{"compound": "C15 HfCo2", "method": "r2SCAN+rVV10", "m_spin(Hf) [μ_B]": 0.27, "m_spin(Co) [μ_B]": 1.33}